Computed values

DFT (PBEsol) gives AgLa in Pm-3m, No. 221 a cell volume (Z = 1) of 52.82 Å³.
MACE-MPA-0 (machine-learned potential) gives TiTaSe2Te2 in Pm, No. 6 a cell volume (6 atoms) of 165.3 Å³ and a volume per atom of 27.56 Å³.
r2SCAN meta-GGA gives Ce2Ni2Sn7As9 in P-3m1, No. 164 a cell volume of 471.0 Å³ and a number of formula units Z of 1.
r2SCAN meta-GGA predicts that Rb2AuBr in R-3m has a cell volume (hexagonal axes) of 503.4 Å³, a number of atoms in the cell of 12 and a volume per atom of 41.95 Å³.
PET-MAD-S 1.6+D3(BJ) (machine-learned potential) predicts that SbAs3P4 in P1, No. 1 (remark: doubtful: it relaxed to a cell whose proportions differ from the given one's by over 8%) has a cell volume of 180.3 Å³ and a number of formula units Z of 1.
MACE-MPA-0 (machine-learned potential) gives wurtzite BeSe in P63mc a cell volume (4 atoms) of 71.62 Å³.
PET-OMat (a learned potential that was trained on PBE), at its own relaxed structure and not DFT's predicts that TaCl4 in C2/m, No. 12 has a cell volume of 601.8 Å³ and a number of formula units Z of 4.
DFT (PBEsol) predicts that Zr4TaN4 in I4/m, No. 87 has a cell volume (Z = 2) of 228.6 Å³.
GAM predicts that Fr2Se in Fm-3m, No. 225 has a cell volume of 691.4 Å³ and a number of formula units Z of 4.
SCAN+rVV10 predicts that ordered SbIn0.5Ga0.5S3 in R3, No. 146 has a cell volume (hexagonal axes) of 693.0 Å³ and a number of atoms in the cell of 30.
DFT (PBEsol) gives LiMg4InSn in P4/mmm a cell volume of 159.2 Å³ and a number of formula units Z of 1.
r2SCAN meta-GGA predicts that parahopeite (Zn3(PO4)2·4H2O) has a cell volume (Z = 1) of 229.5 Å³.